First-principles data

1. rock-salt CaSe (space group Fm-3m): HSE06 V/N 26 A^3/atom
2. W2SeSI2 (space group Imm2): HSE06 calculated band-gap energy 2.0 eV
3. Ti2CSn MAX phase (space group P63/mmc): LDA DOS near E_F (about ±0.4 eV) 0.483 states/eV per atom
4. GaBAsSb (space group R3m, No. 160): PBEsol elastic modulus C13 33.62 GPa, elastic modulus C33 192.2 GPa, elastic modulus C44 48.89 GPa, VRH Poisson's ratio 0.216, empirical-model Hv 8.800 GPa, longitudinal wave speed c_L in a polycrystal 5.320 km/s
5. LaBC3 (space group Pbam, No. 55): PBE mass density 5.40 g/cc, E_hull (compound itself excluded from the hull) 5 meV per atom, E_coh 7.08 eV atom⁻¹, N(E_F) 0.25 per eV per atom
6. zinc blende beryllium sulfide, at 6 GPa: HSE06 calculated min. direct gap 6.837 eV
7. ZnTe:Li ([Li] = 10^17.75 cm⁻³, growth temperature 1000 °C, anion share 0.7): r2SCAN log₁₀(p/cm⁻³) 18.95, log₁₀ of the charge carried by compensating defects in e per cm³ 14.56, log10 of the solid solubility limit in atoms/cm³ 20.64, solute supersaturation Δμ -0.946 eV
8. TcSr2LiO6 (space group I4/m, No. 87): PBE calculated band-gap energy 1.2 eV